First-principles data

Calculations on RaPtBr6 (R-3m) with HSE06 hybrid DFT yield a cell volume (hexagonal axes, 24 atoms) of 817.5 Å³.
Calculations on Ga2SbP (No. 122) with r²SCAN+rVV10 yield a unit-cell volume of 382.1 Å³ and a number of atoms in the cell of 16.
With PET-MAD-S 1.6 (machine-learned potential), we obtain for NbW4Mo (No. 38) a unit cell volume of 194.7 Å³ and a number of atoms in the cell of 12.
Calculations on ScBi3 (R-3m) with r²SCAN+rVV10 yield a unit-cell volume (hexagonal axes) of 366.4 Å³ and a number of formula units Z of 3.
Calculations on CaReO3 (No. 44) with r2SCAN meta-GGA yield a unit-cell volume of 314.8 Å³, a number of formula units Z of 4 and a volume per atom of 15.74 Å³.
With r2SCAN meta-GGA, we obtain for rubidium hexafluorobromate (RbBrF6) (No. 166) a unit-cell volume (hexagonal axes, Z = 3) of 389.1 Å³ and a volume per atom of 16.21 Å³.
With DFT (PBE), we obtain for CsCl-type LaHg (Pm-3m) a unit cell volume of 60.04 Å³ and a number of atoms in the cell of 2.
With PET-OMAD-S (machine-learned potential), we obtain for Y2ScInN4 (No. 8) a unit cell volume of 209.7 Å³ and a number of formula units Z of 2.
With r2SCAN meta-GGA, we obtain for LiAu7 (No. 139) a cell volume V (16 atoms) of 271.8 Å³ and a volume per atom of 16.99 Å³.
With DFT (PBEsol), we obtain for Ba2Mg6GaSi2 (Cm) a volume of the unit cell (Z = 4) of 1129 Å³.
Calculations on EuGe2-type barium disilicide with r2SCAN meta-GGA yield a unit cell volume (Z = 1) of 76.56 Å³ and a volume per atom of 25.52 Å³.
With r2SCAN meta-GGA, we obtain for K2SeSO5 (No. 1) a cell volume V of 167.3 Å³ and a number of formula units Z of 1.
With r2SCAN meta-GGA, we obtain for Y3Mg3Rh2Pt (No. 189) a unit cell volume (Z = 1) of 187.0 Å³.
Calculations on CuAu-ordered AlGaAs2 with DFT (PBEsol) yield a unit cell volume of 92.70 Å³ and a number of formula units Z of 1.
Calculations on Pb5TeO8 (P21/c) with HSE06 hybrid DFT yield a conventional cell volume of 994.0 Å³ and a number of atoms in the cell of 56.
Calculations on KBrI2 (No. 194) with PET-MAD-S 1.6 (machine-learned potential) yield a unit cell volume of 457.5 Å³, a number of formula units Z of 2 and a volume per atom of 57.18 Å³.
With r2SCAN meta-GGA, we obtain for Mg3Hg2S5 (No. 119) a unit cell volume of 479.0 Å³, a number of formula units Z of 2 and a volume per atom of 23.95 Å³.
Calculations on LaCu2Ge2 (I4/mmm) with r2SCAN meta-GGA yield a unit cell volume (Z = 2) of 180.8 Å³ and a volume per atom of 18.08 Å³.
Calculations on ScN (P-6m2) with HSE06 hybrid DFT yield a cell volume of 23.17 Å³ and a number of formula units Z of 1.
Calculations on Na3LiWO5 (No. 2) with r2SCAN meta-GGA yield a conventional cell volume of 226.4 Å³, a number of atoms in the cell of 20 and a volume per atom of 11.32 Å³.
Calculations on Ga4Se3S (P3m1) with r2SCAN meta-GGA yield a cell volume V of 199.2 Å³ and a number of atoms in the cell of 8.
Calculations on bcc tantalum with DFT (PBE) yield a unit cell volume of 36.53 Å³, a number of atoms in the cell of 2 and a volume per atom of 18.27 Å³.
Calculations on Co5AgCu (No. 107) with DFT (PBEsol) yield a unit-cell volume (Z = 2) of 161.1 Å³ and a volume per atom of 11.50 Å³.
With optPBE-vdW, we obtain for Mg3Au2Zn2 (No. 65) a conventional cell volume (Z = 2) of 250.4 Å³.